Q: What does HISS give for Ta3NbW2C3 (space group #156)?
A: The density of states within about 0.2 eV of the Fermi level is 0.252 states/eV per atom.

Q: What does vdW-DF3-opt1 give for MgCuSe2 (space group Cm)?
A: The density of states within about 0.2 eV of the Fermi level is 0.607 states/eV per atom.

Task: estimate the r2SCAN result for ZrTa3Al2 (space group Fmm2).
Answer: density of states within about 0.2 eV of the Fermi level 0.466 states/eV per atom, Drude plasma energy (mean over directions) 3.038 eV and resistivity times mean free path, ρλ (mean over directions) 20.59 10⁻¹⁶ Ω m²

Task: estimate the r2SCAN result for Cu3Ga (space group #221).
Answer: density of states within about 0.2 eV of the Fermi level 0.277 states/eV per atom and mean Fermi velocity 11.32 10⁵ m/s